Calculated properties

## orthorhombic cesium aluminum hydride
DFT (r2SCAN) results
electron effective mass along b: 1.0 m_0
electron effective mass along the a axis: 1.2 m_0
effective electron mass in the c direction: 1.2 m_0

## PdUS2 (P21/c)
r²SCAN, with PBEsol+U's ε∞ results
ω_max(Γ) with LO–TO splitting: 314 1/cm
highest principal index of refraction: 4.48

## In4LaNi (Cmcm, #63)
DFT (r2SCAN) results
absorptive part of the interband relative permittivity at 3 eV: 14
absorptive part of the interband relative permittivity at 5 eV: 7.4

## NbC(100) (Fm-3m) with an AlB2(10-11) (P6/mmm) overlayer
r²SCAN+rVV10 results
separation work: 1.84 J/m2
d_min (film–substrate): 1.63 Å
Φ(AlB2) − Φ(NbC): 0.85 eV

## Ti9O17 (C2/m)
DFT (r2SCAN) results
remark: the magnetic order is undecided
net spin moment: 0.06 μB per atom

## C8H18Br4Si2 (P-1, #2)
r²SCAN+rVV10 shifted to the HSE06 gap results
n∞: 1.73
electronic dielectric constant: 2.98
real part of the complex refractive index at 589 nm: 1.76
zero-frequency electronic birefringence Δn(0): 0.075
birefringence value (Δn) at λ = 589 nm: 0.080
Vd: 36

## CuPbTb (P6_3mc, #186)
DFT (r2SCAN) results
occupation n_5d per Tb atom: 2.2
DOS-weighted average of E − EF over occupied Tb 5d states: -2.54 eV
occupation n_3d per Cu atom: 9.7
DOS-weighted average of E − EF over occupied Cu 3d states: -3.40 eV
occupation n_6s per Pb atom: 1.5
DOS-weighted average of E − EF over occupied Pb 6s states: -9.47 eV

## Bi4In2S9 (P-3c1, #165), at a temperature of 300 K
r²SCAN+rVV10 results
cutoff frequency for 50% of the phonon heat transport: 26 1/cm
cutoff frequency for 90% of the phonon heat transport: 102 1/cm

## O6Sn2V (Pnnm, #58)
r²SCAN+U+rVV10 results
formation energy per atom: -2.13 eV/atom

## TiO2(101) (I4_1/amd) with an Ag(111) (Fm-3m) overlayer
r²SCAN+rVV10 results
d_min (film–substrate): 2.29 Å
interfacial dipole shift: -0.530 eV

## As2La6P3Se (P-1, #2), Sn-on-As substitution, sublattice concentration 1/6
hybrid DFT (HSE06) results
remark: doubtful: it includes the strain energy of another functional's geometry
energy of substitution: 2.48 eV

## In4Rh2SrY (Amm2, #38)
DFT (r2SCAN) results
occupation n_4d per Y atom: 1.9
DOS-weighted average of E − EF over occupied Y 4d states: -2.36 eV
occupation n_4d per Rh atom: 8.6
DOS-weighted average of E − EF over occupied Rh 4d states: -2.11 eV
occupation n_5s per In atom: 1.1
DOS-weighted average of E − EF over occupied In 5s states: -5.90 eV

## Tl2SeI2Br4 (I4/m)
r²SCAN+rVV10 shifted to the HSE06 gap results
computed energy difference ΔE (absorption onset minus band gap): 0.28 eV
photon energy at which the direct absorption coefficient reaches 10 μm⁻¹: 2.48 eV
linear absorption coefficient (direct transitions, 589 nm): 0.00 per μm
theoretical maximum power conversion efficiency of a 0.5 μm thick solar cell from direct absorption: 13.9 %

## CuBr(110) (F-43m)/ZnAl2O4(110) (Fd-3m) stack
r²SCAN+rVV10 with HSE06 band edges results
valence band offset Ev(CuBr) − Ev(ZnAl2O4): 2.91 eV
conduction band offset Ec(CuBr) − Ec(ZnAl2O4): -0.945 eV

## As6MnNi (C2/m, #12)
DFT (r2SCAN) results
product of resistivity and electron mean free path along the least favourable axis: 26.0 ×10⁻¹⁶ Ω m²

## Ag5La2Zn12 (R-3m, #166)
DFT (r2SCAN) results
abs. cross section per particle volume (small sphere in water, 400–700 nm): 20 μm²/μm³
abs. cross section per particle volume (small sphere in water, 700–1350 nm): 3.8 μm²/μm³

## (10-10) Pt5W surface (R32, #155), 5.5 Å slab
DFT (LDA) results
remark: doubtful: it includes the strain energy of another functional's geometry
E_surf: 2.92 J/m2

## InGeS3 (P-31m)
r²SCAN+rVV10 shifted to the HSE06 gap results
n(E ⊥ c) at 589 nm: 2.91
nc(589 nm): 2.62

## TaNb2Si6 (C222)
DFT (r2SCAN) results
unscreened Drude plasma energy: 3.50 eV
minimum unscreened plasma energy over polarizations: 3.09 eV
position of the lowest plasmon resonance: 20.80 eV
opaque-surface solar absorptance α_sol: 50 %
luminous transmittance T_lum for a 10 nm thin film: 17 %
width of the hyperbolic region: 0.00 eV

## Cd3SeTe2 (Cc, #9), hole transport
r²SCAN with spin–orbit coupling results
remark: The undoped crystal's own electrons and holes change the coefficient by 10 μV/K or more up to 10¹⁸ per cm³ at 900 K, and the second set's often at heavier doping and lower temperature too. Those values hang on the gap, and on giving electrons and holes the same relaxation time. r2SCAN usually makes a gap too narrow. HSE06 gives these bands a gap of 1.23 eV
peak τ-scaled power factor σS²/τ at room temperature: 6.0 ×10¹⁰ W/(m K² s)
peak τ-scaled power factor σS²/τ at 600 K: 18 ×10¹⁰ W/(m K² s)
peak τ-scaled power factor σS²/τ at 900 K: 30 ×10¹⁰ W/(m K² s)

## PdPt2Ag4 (R-3m)
DFT (r2SCAN) results
L* (CIELAB colour): 82
CIELAB a*: 1
b* (CIELAB color): 3
CIELAB chroma: 3

## molybdenum pentoxide (Mo2O5) (Cccm, #66)
r²SCAN+U results
energy lowering from the most stable collinear to a non-collinear spin structure: 0.0 meV per magnetic atom
non-collinear energy gain ΔE at fixed cell and atomic positions: 0.0 meV per magnetic atom
stabilisation energy of non-coplanar magnetic order with respect to the lowest-energy planar or collinear order: 0.0 meV per magnetic atom
energy gain of the lowest magnetic state found (collinear or noncollinear) over the trial's own order: 0.0 meV per magnetic atom
net magnetization per magnetic atom after relaxation of the spin directions: 0.00 μ_B
magnetization allowing for noncollinear spins: 0.00 T

## BIr2RhSc (P4/mmm, #123)
DFT (r2SCAN) results
N(EF): 0.51 per eV per atom

## K3PaSi2O8 (P-3m1)
r²SCAN with spin–orbit coupling results
valence-band spin splitting: 0.00 meV
VB spin-splitting coefficient α: 0.00 eV Å
spin splitting of the conduction band: 0.00 meV
spin-splitting parameter α of the conduction band: 0.00 eV Å